With DFT (r2SCAN), we obtain for BaAg2TiO4 (space group I222) a hole mass parallel to the c-axis of 0.94 m_e, an effective mass of holes in the a direction of 1.0 m_e and a hole effective mass along [010] of 1.6 m_e. With r2SCAN+rVV10, we obtain for KLiPbS2 (space group C2/m) a hole effective mass at 6° from the normal to the bc plane of 1.8 m_e, a hole effective mass along [010] of 2.1 m_e and a hole effective mass mh* at 6° from [001] of 4.3 m_e. Calculations on Sr5La3Mn4W4O24 (space group P1) with r2SCAN+U yield a hole effective mass along a direction 7° from [110] of 5.5 m_e, a hole effective mass along a direction 15° from [101] of 6.8 m_e and a hole effective mass along a direction 7° from [011] of 20 m_e. With r2SCAN+rVV10, we obtain for Na3As-type rubidium antimonide a hole effective mass mh* in the (001) plane of 2.4 m_e and a hole mass parallel to the c-axis of 3.0 m_e.